- HfPt2Zn (space group Fm-3m): r2SCAN states at the Fermi level per eV per atom of its element (Hf 5d) 0.62, states at the Fermi level per eV per atom of its element (Pt 5d) 0.29, states at the Fermi level per eV per atom of its element (Zn 3d) 0.007
- NbRh5In4 (space group P4/mmm): r2SCAN states at the Fermi level per eV per atom of its element (Nb 4d) 1.80, states at the Fermi level per eV per atom of its element (Rh 4d) 0.54, states at the Fermi level per eV per atom of its element (In 5s) 0.025, states at the Fermi level per eV per atom of its element (In 5p) 0.15
- Ca2RhN2 (space group I4/mmm): r2SCAN states at the Fermi level per eV per atom of its element (Ca 3d) 0.20, states at the Fermi level per eV per atom of its element (Rh 4d) 1.14, states at the Fermi level per eV per atom of its element (N 2p) 0.54
- Dy2Al3Si2 (space group C2/m): r2SCAN states at the Fermi level per eV per atom of its element (Dy 5d) 0.44, states at the Fermi level per eV per atom of its element (Al 3p) 0.16, states at the Fermi level per eV per atom of its element (Si 3p) 0.15
- Ti4C2BiS (space group P-6m2): r2SCAN states at the Fermi level per eV per atom of its element (Ti 3d) 0.76, states at the Fermi level per eV per atom of its element (C 2p) 0.036, states at the Fermi level per eV per atom of its element (Bi 6s) 0.025, states at the Fermi level per eV per atom of its element (Bi 6p) 0.33, states at the Fermi level per eV per atom of its element (S 3p) 0.032
- Ba8Sc (space group I4/mmm): r2SCAN states at the Fermi level per eV per atom of its element (Ba 5d) 0.86, states at the Fermi level per eV per atom of its element (Sc 3d) 0.93
- Mn2Ga5 (space group P4/mbm): r2SCAN states at the Fermi level per eV per atom of its element (Mn 3d) 0.64, states at the Fermi level per eV per atom of its element (Ga 4s) 0.050, states at the Fermi level per eV per atom of its element (Ga 4p) 0.17
- Sr3BiSe4 (space group I4/mmm): r2SCAN+rVV10 states at the Fermi level per eV per atom of its element (Sr 4d) 0.005, states at the Fermi level per eV per atom of its element (Bi 6s) 0.010, states at the Fermi level per eV per atom of its element (Bi 6p) 0.62, states at the Fermi level per eV per atom of its element (Se 4p) 0.045
- Sc3Mg2Co (space group Cmmm): r2SCAN states at the Fermi level per eV per atom of its element (Sc 3d) 1.30, states at the Fermi level per eV per atom of its element (Co 3d) 0.35
- Hf2RhPt5 (space group Pbam): r2SCAN states at the Fermi level per eV per atom of its element (Hf 5d) 0.082, states at the Fermi level per eV per atom of its element (Rh 4d) 0.89, states at the Fermi level per eV per atom of its element (Pt 5d) 0.45
- Y2Pd4ZnSi3 (space group P-4m2): r2SCAN states at the Fermi level per eV per atom of its element (Y 4d) 0.74, states at the Fermi level per eV per atom of its element (Pd 4d) 0.26, states at the Fermi level per eV per atom of its element (Zn 3d) 0.012, states at the Fermi level per eV per atom of its element (Si 3p) 0.43
- ordered SrRh2Sn0.5Ge1.5 (space group P-4m2): r2SCAN states at the Fermi level per eV per atom of its element (Sr 4d) 0.38, states at the Fermi level per eV per atom of its element (Rh 4d) 0.44, states at the Fermi level per eV per atom of its element (Sn 5s) 0.046, states at the Fermi level per eV per atom of its element (Sn 5p) 0.47, states at the Fermi level per eV per atom of its element (Ge 4s) 0.035, states at the Fermi level per eV per atom of its element (Ge 4p) 0.39
- Y4ScMg (space group P4/mmm): r2SCAN states at the Fermi level per eV per atom of its element (Y 4d) 0.91, states at the Fermi level per eV per atom of its element (Sc 3d) 0.89
- Y3BiP2 (space group P-3m1): r2SCAN+rVV10 states at the Fermi level per eV per atom of its element (Y 4d) 0.31, states at the Fermi level per eV per atom of its element (Bi 6s) 0.002, states at the Fermi level per eV per atom of its element (Bi 6p) 0.42, states at the Fermi level per eV per atom of its element (P 3p) 0.057
- NiTi4Te8 (space group C2/m): r2SCAN+rVV10 states at the Fermi level per eV per atom of its element (Ni 3d) 0.67, states at the Fermi level per eV per atom of its element (Ti 3d) 0.79, states at the Fermi level per eV per atom of its element (Te 5s) 0.009, states at the Fermi level per eV per atom of its element (Te 5p) 0.17
- MgMnPt4Ga2 (space group C2/m): r2SCAN states at the Fermi level per eV per atom of its element (Mn 3d) 0.29, states at the Fermi level per eV per atom of its element (Pt 5d) 0.21, states at the Fermi level per eV per atom of its element (Ga 4s) 0.074, states at the Fermi level per eV per atom of its element (Ga 4p) 0.30
- Sr2Au4Zn3Si (space group P-4m2): r2SCAN states at the Fermi level per eV per atom of its element (Sr 4d) 0.43, states at the Fermi level per eV per atom of its element (Au 5d) 0.050, states at the Fermi level per eV per atom of its element (Zn 3d) 0.005, states at the Fermi level per eV per atom of its element (Si 3p) 0.28
- SmPd2Ga (space group Pnma): r2SCAN states at the Fermi level per eV per atom of its element (Sm 5d) 0.60, states at the Fermi level per eV per atom of its element (Pd 4d) 0.19, states at the Fermi level per eV per atom of its element (Ga 4s) 0.059, states at the Fermi level per eV per atom of its element (Ga 4p) 0.63
- Sb3Se4 (space group C2/m): r2SCAN+rVV10 states at the Fermi level per eV per atom of its element (Sb 5s) 0.007, states at the Fermi level per eV per atom of its element (Sb 5p) 0.29, states at the Fermi level per eV per atom of its element (Se 4p) 0.079
- Sc6AsS5 (space group C2/m): r2SCAN states at the Fermi level per eV per atom of its element (Sc 3d) 0.86, states at the Fermi level per eV per atom of its element (As 4s) 0.004, states at the Fermi level per eV per atom of its element (As 4p) 0.099, states at the Fermi level per eV per atom of its element (S 3p) 0.063
- Ag2Zn3Al2 (space group C2/m): r2SCAN states at the Fermi level per eV per atom of its element (Ag 4d) 0.057, states at the Fermi level per eV per atom of its element (Zn 3d) 0.008, states at the Fermi level per eV per atom of its element (Al 3p) 0.32
- MgNi7Sb2 (space group I4/mmm): r2SCAN states at the Fermi level per eV per atom of its element (Ni 3d) 0.79, states at the Fermi level per eV per atom of its element (Sb 5s) 0.035, states at the Fermi level per eV per atom of its element (Sb 5p) 0.41
- Y2Au3Sn2 (space group R-3m): r2SCAN states at the Fermi level per eV per atom of its element (Y 4d) 0.57, states at the Fermi level per eV per atom of its element (Au 5d) 0.065, states at the Fermi level per eV per atom of its element (Sn 5s) 0.030, states at the Fermi level per eV per atom of its element (Sn 5p) 0.29
- SrPdPtBi2 (space group P21/m): r2SCAN+rVV10 states at the Fermi level per eV per atom of its element (Sr 4d) 0.33, states at the Fermi level per eV per atom of its element (Pd 4d) 0.32, states at the Fermi level per eV per atom of its element (Pt 5d) 0.27, states at the Fermi level per eV per atom of its element (Bi 6s) 0.048, states at the Fermi level per eV per atom of its element (Bi 6p) 0.48